DFT results

We ran r2SCAN meta-GGA on HfZr3N4 (hafnium zirconium nitride) (P-6m2) and found that its cell volume is 95.60 Å³ and its number of formula units Z is 1. We ran r2SCAN meta-GGA on KSnAs (potassium tin arsenide) (P6_3mc) and found that its cell volume is 190.3 Å³ and its number of atoms in the cell is 6. We ran r2SCAN meta-GGA on Pt2GeSi (Pmc2_1) and found that its cell volume is 126.3 Å³ and its number of formula units Z is 2. When MgRh3B (magnesium rhodium boride) (Pm-3m) is calculated with r2SCAN+rVV10, the cell volume (Z = 1) is 66.90 Å³ and the volume per atom is 13.38 Å³. When TaP (tantalum phosphide) (Pnma) is calculated with HSE06 hybrid DFT, the cell volume is 127.5 Å³, the number of formula units Z is 4 and the volume per atom is 15.94 Å³. When intermetallic W3Mo13 (Amm2) is calculated with r2SCAN meta-GGA, the cell volume is 502.1 Å³ and the number of atoms in the cell is 32. We ran MACE-MPA-0 (machine-learned potential) on Bi (P4/nmm) and found that its cell volume is 69.58 Å³ and its number of atoms in the cell is 2. We ran DFT (PBEsol) on Cd2OSe (I-42d) and found that its cell volume is 338.4 Å³ and its number of formula units Z is 4. When GaPdPtFe2Si (P4mm) is calculated with r2SCAN meta-GGA, the cell volume (6 atoms) is 81.60 Å³. When K2AgVS4 (potassium silver vanadium sulfide) (Fddd) is calculated with HSEsol, the cell volume is 1634 Å³ and the number of atoms in the cell is 64. We ran PET-OMat-S (machine-learned potential) on Cr4BC (Fdd2) and found that its cell volume (Z = 8) is 438.5 Å³. We ran r2SCAN+rVV10 on RbLi2TaSe4 (rubidium lithium tantalum selenide) (Ama2) and found that its cell volume (32 atoms) is 937.9 Å³ and its volume per atom is 29.31 Å³. When LuFe10Si2 (lutetium iron silicide) (Immm) is calculated with r2SCAN meta-GGA, the cell volume is 330.7 Å³, the number of atoms in the cell is 26 and the volume per atom is 12.72 Å³. When PrScO3 (Pnma) is calculated with r2SCANh, the cell volume is 261.6 Å³ and the number of atoms in the cell is 20. When Y4Se5S (P-1) is calculated with DFT (PBEsol), the cell volume (10 atoms) is 271.0 Å³. When OsBi4Br2 (osmium bismuth bromide) (I4/m) is calculated with DFT (PBE), the cell volume is 1030 Å³, the number of formula units Z is 4 and the volume per atom is 36.78 Å³.